First-principles data

r²SCAN, from the optical spectrum gives Li3Cu2P2 [P-4m2, #115] a plasma frequency of the conduction electrons of 4.60 eV.
r²SCAN, from the optical spectrum gives DyS2 [P4/nmm, #129] a plasma frequency of the conduction electrons of 5.49 eV.
r²SCAN, from the optical spectrum predicts that Li3Ag2H2 [R-3m, #166] has a plasma frequency of the conduction electrons of 5.69 eV.
PBEsol, from the optical spectrum gives MgPdAs [F-43m] (wavelength: 633, thickness: 10) a plasma frequency of the conduction electrons of 5.86 eV.